Calculated properties

At the r2SCAN level, CaV₆O₁₆ (Pm) shows a magnetic moment per atom of 0.00 μB/atom.